DFT results

Task: estimate the r2SCAN meta-GGA result for Bi1 Li2 Mg1 in F-43m.
Answer: formation energy -0.30 eV/atom